Al4 Sc1 Zr1 (space group F$\bar{4}$3m)
functional: r2SCAN meta-GGA
electron-phonon interaction constant λ$_{el}$-ph: 0.11
relative contribution of the three lowest phonon branches to λ: 26 %
critical temperature for superconductivity: 0.00 K
T$_c$^aniso: 0.00 K
Sommerfeld constant γ including the electron-phonon factor (1 + λ): 5.0 mJ/(K² mol of formula units)
total DOS at the Fermi level (both spins): 0.32 per eV per atom

Pt1 Zn3 (space group I4/mmm)
functional: PBEsol + spin-orbit coupling
electron-phonon interaction constant λ$_{el}$-ph: 0.35
relative contribution of the three lowest phonon branches to λ: 64 %
critical temperature for superconductivity: 0.00 K
T$_c$^aniso: 0.12 K
Sommerfeld constant γ including the electron-phonon factor (1 + λ): 2.9 mJ/(K² mol of formula units)
total DOS at the Fermi level (both spins): 0.23 per eV per atom

Ca2 N1 (space group R$\bar{3}$m)
functional: r2SCAN meta-GGA
electron-phonon interaction constant λ$_{el}$-ph: 0.10
relative contribution of the three lowest phonon branches to λ: 35 %
critical temperature for superconductivity: 0.00 K
T$_c$^aniso: 0.00 K
Sommerfeld constant γ including the electron-phonon factor (1 + λ): 2.0 mJ/(K² mol of formula units)
total DOS at the Fermi level (both spins): 0.26 per eV per atom

Ti3CAs (space group Cmcm)
functional: r2SCAN meta-GGA
electron-phonon interaction constant λ$_{el}$-ph: 0.30
relative contribution of the three lowest phonon branches to λ: 14 %
critical temperature for superconductivity: 0.00 K
T$_c$^aniso: 0.00 K
Sommerfeld constant γ including the electron-phonon factor (1 + λ): 7.0 mJ/(K² mol of formula units)
total DOS at the Fermi level (both spins): 0.46 per eV per atom